Calculated properties

1. VMo3 in #225, (110) slab, t_film = 8.7 Å: LDA (remark: doubtful) N(E) within ~0.2 eV of EF 0.818 states/eV per atom
2. Zr2AgSi in #123: HSE06 N(E) within ~0.2 eV of EF 0.616 states/eV per atom, average Fermi velocity 4.419 10⁵ m/s, stiffness matrix element C11 166.2 GPa, stiffness matrix element C12 92.97 GPa, stiffness matrix element C13 82.87 GPa, stiffness matrix element C33 183.0 GPa
3. Zr2PdZn in #123: rev-vdW-DF2 N(E) within ~0.2 eV of EF 0.818 states/eV per atom, average Fermi velocity 3.428 10⁵ m/s
4. Hf2SnSe6 in #12, lattice fixed to that of Ti2SnSe6: rev-vdW-DF2 N(E) within ~0.2 eV of EF 0.170 states/eV per atom